[WC] Hf4N3 (space group R-3m), -1.5% biaxial strain in the (0001) plane: calculated E_gap = 0.0 eV
[HSE12] As2BaBe2 (space group I4/mmm, no. 139), on the lattice of BaBe2P2: calculated E_gap = 0.7 eV
[GW (G0W0@r2SCAN)] BaF6Sn (space group Fm-3m, no. 225): calculated E_gap = 10.4 eV
[WC] AgAl5CuPt (space group P3m1, no. 156): calculated E_gap = 0.0 eV
[hybrid DFT (HSE06)] LaNi2Ga (space group R-3m): calculated E_gap = 0.0 eV
[PBEsol+DMFT] MoS7Sn3Te (space group P3m1, no. 156): calculated E_gap = 0.0 eV
[hybrid DFT (HSE06)] CaZn2Si2O7·H2O (space group Aea2, no. 41): calculated E_gap = 5.5 eV
[hybrid DFT (HSE06)] Ti2MoAu (space group Fm-3m): calculated E_gap = 0.0 eV
[v2-sregTM] Al5Co6Ge (space group Cmmm, no. 65): calculated E_gap = 0.0 eV
[hybrid DFT (HSE06)] Cd0.5Mg0.5CN2 (space group R-3m, no. 166), disordered solid solution: calculated E_gap = 4.0 eV
[hybrid DFT (HSE06)] Ag2Ba5N2 (space group C2/m, no. 12): calculated E_gap = 0.0 eV
[hybrid DFT (HSE06)] GaP0.893As0.107 (space group P63mc), random alloy: calculated E_gap = 2.1 eV
[hybrid DFT (HSE06)] AlO6Y3 (space group R-3, no. 148): calculated E_gap = 6.4 eV
[hybrid DFT (HSE06)] ordered K0.5Li0.5F (space group P4/nmm, no. 129): calculated E_gap = 8.9 eV
[hybrid DFT (HSE06)] CuNi (space group Pmma, no. 51), on the lattice of CuPt: calculated E_gap = 0.0 eV
[vdW-DF3-opt2] PbSe (space group Cmcm, no. 63): calculated E_gap = 0.7 eV; vs expt.: PbSe (halite, Fm-3m): band gap 0.27 eV